compound  space group  method  result
BiIr2O7  Pca21  r2SCAN+rVV10  cell volume (Z = 4) 462.0 Å³
LiLaSnP₂  No. 12  r2SCAN  cell volume 512.6 Å³; number of formula units Z 4; volume per atom 25.63 Å³
CSi₇  No. 8  GFN1-xTB (tight binding)  cell volume (16 atoms) 304.2 Å³; volume per atom 19.01 Å³
Y₂BiTe  No. 166  rVV10+U  cell volume (hexagonal axes, 12 atoms) 375.8 Å³; volume per atom 31.31 Å³
Cd4P2I3  Pbca  r2SCAN0  cell volume (Z = 8) 2102 Å³
MgIrLiZn  No. 22  LDA  cell volume (16 atoms) 215.9 Å³
CuIBr₃  No. 2  r2SCAN+rVV10  cell volume 322.1 Å³; number of atoms in the cell 10
Li₃CeY₂Te₆  No. 12  r2SCAN+rVV10  cell volume (Z = 2) 701.0 Å³